Computed values

Q: What does r²SCAN+rVV10 give for tetragonal Sr2Pd3BiSb4 (P-4m2)?
A: The Bi NQCC (absolute value) is 182 MHz and the highest ν_NQR(Bi) is 30.3 MHz.

Q: What does DFT (r2SCAN) give for monoclinic rubidium carbonate (P2_1/c)?
A: The average Rb Bader charge is 0.88 e, the average C Bader charge is 2.30 e and the average O Bader charge is -1.35 e.

Q: What does r²SCAN with HSE06 band edges give for O_P in pyrite platinum diphosphide (remark: further charges may be stable)?
A: The ZPL (h⁺ capture at q = 0) is 0.86 eV, the relaxation energy for hole capture in charge state 0 is 0.05 eV, the free-to-bound emission peak (radiative hole capture, initial q = 0) is 0.81 eV and the emission FWHM at 300 K for hole capture in charge state 0 is 0.12 eV.

Task: estimate the HSE06 + spin-orbit coupling result for conduction-band electrons in orthorhombic Sn2SeS (Pmn2_1).
Answer: maximum power factor divided by relaxation time at 300 K 14 ×10¹⁰ W/(m K² s), maximum power factor divided by relaxation time at 600 K 43 ×10¹⁰ W/(m K² s) and maximum power factor divided by relaxation time at 900 K 79 ×10¹⁰ W/(m K² s)